Calculated properties

With hybrid DFT (HSE06), we obtain for Cu3Au-type SnNi3 a volume of the conventional unit cell (Z = 1) of 50.00 Å³ and a volume per atom of 12.50 Å³. Calculations on NiCo3 in Pm-3m with EAM (force field) yield a volume of the conventional unit cell of 44.38 Å³ and a number of atoms in the cell of 4. Calculations on sulvanite-type VCu3Te4 with WC yield a volume of the conventional unit cell (Z = 1) of 193.8 Å³. Calculations on Cu6NiS7 in P3m1 with DFT (r2SCAN) yield a volume of the conventional unit cell of 236.3 Å³, a number of formula units Z of 1 and a volume per atom of 16.88 Å³. Calculations on WTaGe2Si2 in Amm2 with DFT (r2SCAN) yield a volume of the conventional unit cell (Z = 2) of 176.9 Å³. Calculations on Ga2RuTi3Ge3 in P1 with DFT (r2SCAN) yield a volume of the conventional unit cell of 1172 Å³, a number of atoms in the cell of 72 and a volume per atom of 16.28 Å³. Calculations on CoAc2Si in P-3m1 with r²SCAN+rVV10 yield a volume of the conventional unit cell (8 atoms) of 235.4 Å³. Calculations on NbCrO4 in Cmmm with DFT (r2SCAN) yield a volume of the conventional unit cell (Z = 2) of 129.8 Å³ and a volume per atom of 10.82 Å³. With SevenNet-0 (machine-learned potential), we obtain for BiBaLi in P-62m a volume of the conventional unit cell (Z = 3) of 318.5 Å³. Calculations on Pd2SrP2 in I4/mmm with DFT (LDA) yield a volume of the conventional unit cell of 168.1 Å³ and a number of atoms in the cell of 10. With DFT (r2SCAN), we obtain for Ta2AmRa3O9 in P-3m1 a volume of the conventional unit cell of 237.2 Å³, a number of formula units Z of 1 and a volume per atom of 15.81 Å³. Calculations on Hf4O in P2/m with r²SCAN+rVV10 yield a volume of the conventional unit cell of 90.35 Å³ and a number of formula units Z of 1. Calculations on HfZr2CN2 in P3m1 with DFT (r2SCAN) yield a volume of the conventional unit cell of 73.30 Å³, a number of formula units Z of 1 and a volume per atom of 12.22 Å³. Calculations on InGa2PAs2 in I-4m2 with DFT (r2SCAN) yield a volume of the conventional unit cell (Z = 2) of 283.9 Å³. Calculations on CrP2O7 in P2_1 with r²SCAN+rVV10 yield a volume of the conventional unit cell of 242.2 Å³ and a number of formula units Z of 2. Calculations on InSe in R-3m with rev-vdW-DF2 yield a volume of the conventional unit cell (hexagonal axes, 12 atoms) of 390.0 Å³. Calculations on delafossite InAgO2 in R-3m with PBE+D3 yield a volume of the conventional unit cell (hexagonal axes) of 184.3 Å³ and a number of formula units Z of 3. Calculations on PdCaSi3 in Cmmm with DFT-PBEsol yield a volume of the conventional unit cell (Z = 4) of 359.0 Å³. With HSEsol, we obtain for Gd6TeO12 in R-3 a volume of the conventional unit cell (hexagonal axes) of 788.6 Å³ and a number of atoms in the cell of 57. Calculations on Ca2GeO4 in Ama2 with SevenNet-l3i5 (machine-learned potential) yield a volume of the conventional unit cell (28 atoms) of 388.2 Å³. With HISS+SOC, we obtain for In5RuY in P4/mmm a volume of the conventional unit cell of 157.7 Å³ and a number of formula units Z of 1. Calculations on InYCO in R-3m with DFT (r2SCAN) yield a volume of the conventional unit cell (hexagonal axes) of 376.2 Å³ and a number of formula units Z of 6. With DFT (r2SCAN), we obtain for Co5Si3 in P6_3/mcm a volume of the conventional unit cell of 174.6 Å³ and a number of formula units Z of 2. Calculations on Fe2USi2 in I4/mmm with DFT (r2SCAN) yield a volume of the conventional unit cell (10 atoms) of 156.2 Å³ and a volume per atom of 15.62 Å³. With OFR2, we obtain for Na3Fr2Cl5 in C2/m a volume of the conventional unit cell (Z = 2) of 591.4 Å³. Calculations on In4Hf3 in P4/mbm with DFT-PBEsol yield a volume of the conventional unit cell of 317.0 Å³ and a number of formula units Z of 2. With r²SCAN+U, we obtain for MnBaKO4 in Pnma a volume of the conventional unit cell of 464.2 Å³ and a number of atoms in the cell of 28. With DFT (r2SCAN), we obtain for TlPO3 in P2_1/c a volume of the conventional unit cell (20 atoms) of 327.8 Å³. Calculations on BiYS3 in Pnma with r²SCAN+rVV10 yield a volume of the conventional unit cell of 461.8 Å³ and a number of formula units Z of 4. With DFT (r2SCAN), we obtain for AgCu2 in C2/m a volume of the conventional unit cell (Z = 4) of 161.4 Å³. Calculations on InCuZr in P6_3mc with DFT (r2SCAN) yield a volume of the conventional unit cell (Z = 2) of 114.0 Å³. With r²SCAN+rVV10, we obtain for B3P2S in R-3m a volume of the conventional unit cell (hexagonal axes) of 447.8 Å³ and a number of formula units Z of 6.